Simulation summary

| Compound | Space group | Case | Theory | Remark | Result |
|---|---|---|---|---|---|
| tetragonal BiAlRuO₆ | P4₂nm, #102 | - | r2SCAN meta-GGA | - | quadrupole coupling size (Al) 4.10 MHz; highest NQR line (Al) 1.22 MHz; field gradient Vzz (Ru) 13.4 ×10²¹ V/m²; field gradient's asymmetry (Ru) 0.01; quadrupole coupling size (Ru) 150 MHz; highest NQR line (Ru) 44.9 MHz |
| Ruddlesden-Popper distrontium titanate | I4/mmm, #139 | strontium 3d core state, reference: strontium, in space group 225 | r2SCAN meta-GGA | - | binding energy from the valence band top 131.12 eV; binding energy shift -3.08 eV; initial state part of the shift -4.63 eV; screening part of the shift 1.55 eV |
| monoclinic Mn₃As₄ | C2/m, #12 | - | r2SCAN meta-GGA | - | energy of formation -0.32 eV/atom |
| hexagonal CaMn₆P₄ | P6̄m2, #187 | - | r2SCAN meta-GGA | - | field gradient Vzz (Ca) -1.33 ×10²¹ V/m²; field gradient's asymmetry (Ca) 0.04; quadrupole coupling size (Ca) 1.31 MHz; highest NQR line (Ca) 0.281 MHz |
| CsKMoO4 | P21/m | - | r2SCAN meta-GGA | - | energy above hull 35 meV/atom; cohesive energy 4.90 eV/atom; density 3.44 g/cm³ |
| monoclinic PtPd₂Te₄Se₂ | Cm, #8 | S_Se (next to 3 Pd), 1 in 6 | GGA-PBEsol | doubtful: the average over energy may be far from the value at the Fermi level itself, and can even change the other way | density of states within about 0.4 eV of the Fermi level 0.411 states/eV per atom |
| orthorhombic Cu₄Hg₂SnPbSe₈ | Imm2, #44 | - | SevenNet-0 (machine-learned potential) | - | shear modulus (Hill average) 10.32 GPa; Young's modulus (Hill average) 28.88 GPa; highest zone-centre vibration of the computed cell 188.5 cm⁻¹; energy of mixing from Cu2HgSnSe4 and Cu2HgPbSe4 in the Amm2 structure -4.310 meV/atom; Poisson's ratio (Hill average) 0.399; longitudinal speed of sound in a polycrystal 3.097 km/s |
| tetragonal Co₂RuZnC | P4/mmm, #123 | - | r2SCAN meta-GGA | - | elastic constant (C11) 378 GPa; elastic constant (C12) 126 GPa; elastic constant (C13) 109 GPa; elastic constant (C33) 503 GPa; elastic constant (C44) 78.8 GPa; elastic constant (C66) 59.0 GPa |
| tetragonal Fr₃TeF₈ | I4̄2m, #121 | - | r2SCAN meta-GGA | - | energy above hull 14 meV/atom; density 6.24 g/cm³; formation energy with spin-orbit coupling -2.516 eV/atom |
| orthorhombic gallium oxide chloride | Pbca, #61 | - | HSE06 hybrid DFT | - | calculated band gap 4.35 eV |
| orthorhombic Na₂FeSe₂ | Ibam, #72 | - | r2SCAN meta-GGA | - | mean Bader charge (Na) 0.85 e; mean Bader charge (Fe) 0.81 e; mean Bader charge (Se) -1.25 e |
| rhombohedral RbBS₂ | R3̄c, #167 | - | r2SCAN+rVV10 | - | energy of formation -1.02 eV/atom |
| ordered InTe₀.₅Se₀.₅ | - | 2D form | HSE06 hybrid DFT | - | calculated band gap 1.92 eV |
| tetragonal ScMg₄Au₅ | P4/mmm, #123 | - | r2SCAN meta-GGA | - | reflectance (450 nm) 73 %; reflectance (550 nm) 76 %; reflectance (633 nm) 79 %; reflectance (650 nm) 79 % |
| La2SnO5 | Pnma | - | r2SCAN shifted to the HSE06 gap | - | refractive index at 589 nm (along a) 2.00; refractive index at 589 nm (along b) 2.02; refractive index at 589 nm (along c) 2.00 |
| monoclinic Ta₂Te₃ | P2₁/m, #11 | - | r2SCAN+rVV10 | - | shear modulus 25.7 GPa; Young's modulus 63.0 GPa; Poisson ratio 0.23; density 9.42 g/cm³; hydrostatic bulk modulus 28.2 GPa; universal anisotropy index 4.6 |